{"formula": "amorphous Hf91Lu9 oxide", "xc": "DFT (r2SCAN)", "remark": "a learned potential made the glass", "low-frequency dielectric constant": 17.988}
{"formula": "Si→B substitution at the CoSi2(001)/Si(001) interface (7-fold coordination model)", "case": "1.69×10¹⁴ atoms/cm²", "xc": "DFT (r2SCAN)", "remark": "another sort of site lies lower; the contact is strongly strained; the reference site may not be converged; an idealized interface; this method failed its lab check", "dopant segregation energy (interface minus Si bulk) [eV]": -0.32, "interfacial segregation energy relative to bulk CoSi2 [eV]": -1.29, "impurity energy in bulk CoSi2 relative to bulk silicon [eV]": 0.98}
{"formula": "211 MAX phase chromium aluminum carbide", "case": "silicon replacing chromium, site fraction 1/16", "xc": "TM", "remark": "doubtful: it includes the strain energy of another functional's geometry", "energy of substitution [eV]": 1.57}
{"formula": "Gd3ReO7", "sg": "Cmcm", "xc": "DFT (r2SCAN)", "Curie–Weiss temperature [K]": -16}
{"formula": "TaIr5Ga4", "sg": "P4/mmm", "xc": "DFT (r2SCAN)", "Ta 5d orbital occupancy per atom": 3.9, "band center ε_5d − EF of occupied Ta states [eV]": -3.03, "Ir 5d orbital occupancy per atom": 8.1, "band center ε_5d − EF of occupied Ir states [eV]": -3.53, "Ga 4s orbital occupancy per atom": 1.0, "band center ε_4s − EF of occupied Ga states [eV]": -8.66}
{"formula": "gamma-orthorhombic boron", "experiment": "band gap = 2.1 eV (γ (orthorhombic))", "xc": "hybrid DFT (HSE06)", "calculated direct gap Eg^dir [eV]": 2.39}
{"formula": "BiLi3O4", "sg": "I-43m", "xc": "DFT (r2SCAN)", "enthalpy of formation [eV per atom]": -1.64}
{"formula": "SnCrZnS4", "sg": "Imma", "xc": "DFT (r2SCAN)", "Sn 5p orbital occupancy per atom": 1.9, "S 3p orbital occupancy per atom": 4.8, "band center ε_3p − EF of occupied S states [eV]": -4.41}
{"formula": "RuSiAsP", "sg": "Pmc2_1", "xc": "DFT (r2SCAN)", "net spin moment [Bohr magnetons per atom]": 0.00}
{"formula": "L12 MnPt3", "sg": "Pm-3m", "xc": "DFT (r2SCAN)", "root-mean-square displacement of Mn along one axis at 298 K [angstrom]": 0.069, "root-mean-square displacement of Pt along one axis at 298 K [angstrom]": 0.062}
{"formula": "ammonium tetrafluorogallate", "sg": "I4/mcm", "xc": "r2SCAN+rVV10", "Vzz(N) [×10²¹ V/m²]": 0.29, "ηQ(N)": 0.00, "absolute value of eQV_zz/h at the nitrogen nucleus [MHz]": 0.144, "highest nuclear quadrupole resonance frequency of nitrogen [MHz]": 0.108, "Vzz(H) [×10²¹ V/m²]": 3.18, "ηQ(H)": 0.05}
{"formula": "VY3B7", "sg": "Cmcm", "xc": "DFT (r2SCAN)", "free-carrier plasma frequency [eV]": 2.34, "rms electron group velocity at EF [×10⁵ m/s]": 3.03, "product of electrical resistivity ρ and carrier mean free path λ [×10⁻¹⁶ Ω m²]": 29.2, "min. plasma freq. [eV]": 1.75, "maximum plasma frequency [eV]": 3.00, "product of bulk resistivity and mean free path (ρ0λ) along the optimal axis [×10⁻¹⁶ Ω m²]": 18.7}
{"formula": "PtHfSr", "sg": "P4/nmm", "xc": "DFT (r2SCAN)", "V/N [A^3/atom]": 27.1}
{"formula": "monolayer WSi2N4 on PdBi2", "xc": "r2SCAN+rVV10", "unrelaxed work of separation W_sep [J m⁻²]": 0.306, "equilibrium interlayer distance deq [angstrom]": 3.62, "work function Φ of the contact [eV]": 3.85, "change in vacuum level upon adsorption of the 2D material [eV]": -0.268}
{"formula": "Nb2O13Se4", "sg": "Pc", "xc": "at 0 K, r2SCAN", "largest clamped electro-optic coefficient [pm/V]": 21.94, "maximum clamped n³r/ε (ε along the applied field) [pm/V]": 12.10, "clamped (n³r)_max [pm/V]": 190.2}
{"formula": "Bi6VO16P2", "sg": "C2", "xc": "r2SCAN+U", "Vzz(V) [×10²¹ V/m²]": -7.94, "ηQ(V)": 0.09, "absolute value of eQV_zz/h at the vanadium nucleus [MHz]": 9.98, "highest nuclear quadrupole resonance frequency of vanadium [MHz]": 2.14, "Vzz(P) [×10²¹ V/m²]": -3.09, "ηQ(P)": 0.87}
{"formula": "gallium(II) sulfide", "sg": "R-3m", "case": "iridium replacing gallium, site fraction 1/14", "xc": "DFT (PBEsol)", "net magnetic moment of the simulation cell (spin only) [μB]": 2, "maximum local spin moment [μB]": 1.149}
{"formula": "Sc6Si2Se3S", "sg": "C2/m", "xc": "DFT (r2SCAN)", "second-order elastic constant C11 [GPa]": 186, "second-order elastic constant C12 [GPa]": 34.4, "second-order elastic constant C13 [GPa]": 36.7, "second-order elastic constant C22 [GPa]": 155, "second-order elastic constant C23 [GPa]": 66.8, "second-order elastic constant C33 [GPa]": 153}
{"formula": "Fm-3m SrO(100) on F-43m GaSb(110)", "xc": "r2SCAN+rVV10 with HSE06 band edges", "valence band offset Ev(film) − Ev(substrate) [eV]": -2.21, "conduction band offset Ec(film) − Ec(substrate) [eV]": 1.95}
{"formula": "UHBr2", "sg": "P63/mmc", "xc": "r2SCAN+rVV10", "calculated VBM–CBM gap [eV]": 1.03}
{"formula": "IrOCl3", "sg": "P4_2/mnm", "xc": "r2SCAN+rVV10", "N(EF) including spin-orbit coupling [per eV per atom]": 0.80, "cohesive energy per atom with spin-orbit coupling (SOC) [eV per atom]": 3.37}
{"formula": "NaCaMn2H2P3O12", "sg": "C2/c", "case": "(010) surface plane, Na-terminated, with half a layer of H4O4 and 2 O beneath, from the bulk band edges", "xc": "hybrid DFT (HSE06)", "E_vac − E_CBM [eV]": 1.07}
{"formula": "PtNb2Se4S2", "sg": "C2/m", "xc": "r2SCAN+rVV10", "Pt 5d partial density of states at the Fermi level per eV per Pt atom": 0.16, "Nb 4d partial density of states at the Fermi level per eV per Nb atom": 0.33, "Se 4p partial density of states at the Fermi level per eV per Se atom": 0.095, "S 3p partial density of states at the Fermi level per eV per S atom": 0.074}
{"formula": "MnCu4Au5", "sg": "P4/mmm", "xc": "DFT (r2SCAN)", "enthalpy of formation [eV per atom]": -0.11}